## strontium cadmium oxide SrCd3O4 (space group No. 221)
PBE+D3(BJ) results
cell volume V: 115.1 Å³
number of atoms in the cell: 8